Computed values

At the DFT (r2SCAN) level, monoclinic anhydrous sodium alum (C2, #5) shows a volume of 16.2 Å³ per atom.
At the hybrid DFT (HSE06) level, trigonal RbBiMgPdO$_6$ (P312, #149) shows a calculated band gap of 3.60 eV.
According to r²SCAN+rVV10, SrPd2Cd2 (I4/mmm) has a density of 7.80 g/cm³, an energy above competing phases of 46 meV/atom, a cohesive energy of 3.19 eV/atom and a states at Fermi level of 0.32 per eV per atom.
According to DFT (r2SCAN), CuMn2O6 (P-31m) has a net moment of 0.33 μB per atom.